K2Zn3InAs4 (No. 8) by r²SCAN+rVV10 => volume of the unit cell (20 atoms) 485.8 Å³
Zr5N3 (No. 15) by DFT-r2SCAN => unit cell volume (32 atoms) 485.1 Å³, volume per atom 15.16 Å³
Zr2Co (No. 140) by rVV10 => unit cell volume 224.5 Å³, number of formula units Z 4, volume per atom 18.71 Å³
CsRbSnF6 (P3m1) by DFT-PBEsol => conventional cell volume 162.4 Å³, number of atoms in the cell 9